First-principles data

Crystal  Functional  Remark  Effective work function [eV]
crystalline Ti3ZrN4 deposited on Al2O3  DFT (r2SCAN)  a learned potential made the glass; this method failed its lab check  3.117